Simulation summary

- orthorhombic Cu4TaO4 [#20]: DFT (r2SCAN) net spin moment 0.00 μ_B/atom